DFT results

Formula & Case & Theory & Remark & Result \\
\hline
monoclinic hafnium dioxide & defect pair of a C substitutional on O and Cu in an interstitial position & r²SCAN & C_O–Cu_i(+7) may not be converged; the host may rearrange around C_O(+6); C_O(+6) may not be converged; a level of C_O–Cu_i may be missing & pairing energy (positive if bound) for ($\mathrm{C_{O}}$–$\mathrm{Cu_{i}}$)[7+] from $\mathrm{C_{O}}$[6+] + $\mathrm{Cu_{i}}$[+] -0.23 eV \\
monoclinic zirconium oxide & defect pair of a F substitutional on O and H in an interstitial position & HSE06 & - & pairing energy (positive if bound) for ($\mathrm{F_{O}}$–$\mathrm{H_{i}}$)[2+] from $\mathrm{F_{O}}$[+] + $\mathrm{H_{i}}$[+] -0.11 eV; pairing energy (positive if bound) for ($\mathrm{F_{O}}$–$\mathrm{H_{i}}$)[0] from $\mathrm{F_{O}}$[+] + $\mathrm{H_{i}}$[-] 0.35 eV \\